Computed values

- KNa2Cu3Bi2 in R-3m: r²SCAN unit-cell volume (hexagonal axes) 605.3 Å³, number of formula units Z 3
- Fe4Zn in I4/m: r²SCAN unit cell volume 121.4 Å³, number of atoms in the cell 10
- Sr2IrPtSi2 in P-4m2: mBEEF cell volume (Z = 1) 148.0 Å³
- ZrO2 (zirconium oxide) in P3121: rigid-ion Morse (force field) unit cell volume 250.3 Å³, number of formula units Z 3
- ScGa2AlN4 in P-42m: SevenNet-l3i5 (machine-learned potential) unit cell volume 97.66 Å³, number of formula units Z 1, volume per atom 12.21 Å³
- Ru3Sn2 in R-3m: PBEsol conventional cell volume (hexagonal axes) 520.7 Å³, number of atoms in the cell 30
- W3Fe in P4/mmm: r²SCAN conventional cell volume (Z = 1) 60.44 Å³
- FeCdSb2S2 in Pm: LDA unit cell volume 118.4 Å³, number of atoms in the cell 6, volume per atom 19.74 Å³